DFT results

Task: estimate the DFT (r2SCAN) result for Ag1 Hf1 S4 Sc1 (Imma).
Answer: ω_max 371 cm-1, ⟨ωph⟩ 200 cm-1, Debye temperature from the mean phonon frequency 384 K, maximum phonon gap 9 cm-1, ZPVE 37.3 meV/atom and heat capacity per unit mass at constant volume and 298 K 0.346 kJ/(kg K)

Task: estimate the r2SCAN+rVV10 result for Ba1 Mg1 Sb2 Sn1 (Cmc21).
Answer: ω_max 253 cm-1, ⟨ωph⟩ 110 cm-1, Debye temperature from the mean phonon frequency 212 K, maximum phonon gap 74 cm-1, ZPVE 20.5 meV/atom and heat capacity per unit mass at constant volume and 298 K 0.231 kJ/(kg K)